First-principles data

At the r²SCAN+rVV10 level, AlYGaSn (Pmmm, #47) shows a unit cell volume (Z = 1) of 84.81 Å³ and a volume per atom of 21.20 Å³. According to SCAN+rVV10, TaMo₂Se₄Te₂ (P3m1, #156) has a unit cell volume (9 atoms) of 206.5 Å³. At the PBE level, Li2MnCoP2 (P-4m2) shows a unit cell volume of 80.78 Å³ and a number of atoms in the cell of 6. At the r²SCAN level, Zr₄Zn (I4/m, #87) shows a unit cell volume (Z = 2) of 213.2 Å³.